Simulation summary

Q: What does HISS give for Ca4Mg2Co3Rh in C2 (remark: doubtful)?
A: The unit cell volume (Z = 2) is 476.8 Å³.

Q: What does HSE give for BaSrSi in Pnma, #62?
A: The unit cell volume (Z = 4) is 434.0 Å³.

Task: estimate the GGA-PBEsol result for ScAgHfSe4 in Imma, #74.
Answer: volume of the conventional unit cell 678.5 Å³, number of atoms in the cell 28 and volume per atom 24.23 Å³

Task: estimate the GGA-PBEsol result for Ca2CdSi in Fm-3m.
Answer: unit cell volume 384.7 Å³, number of atoms in the cell 16 and volume per atom 24.05 Å³

Task: estimate the HISS result for L10 NiFe in P4/mmm, #123.
Answer: cell volume (2 atoms) 23.24 Å³

Q: What does r²SCAN+rVV10 give for Si2O3ClF in R3m?
A: The unit-cell volume (hexagonal axes) is 347.8 Å³ and the number of atoms in the cell is 21.

Q: What does r²SCAN give for CdInGaGeN4 in I-4?
A: The cell volume V (Z = 2) is 212.0 Å³.

Q: What does GGA-PBEsol give for Ba2TaPt4Si3 in P-4m2, #115?
A: The conventional cell volume is 195.9 Å³ and the number of atoms in the cell is 10.